First-principles data

PBEsol on HSE06 bands run on ceria (CeO2), hole transport finished: density of states mass of all valleys at 300 K = 7.5 m_e, effective density of states at 300 K = 51 ×10¹⁹ per cm³, modelled Seebeck coefficient at 1e18 per cm3 at 300 K = 690 μV/K, modelled highest power factor at 300 K = 45 μW/(cm K²), electronic permittivity = 5.90, static permittivity = 28.2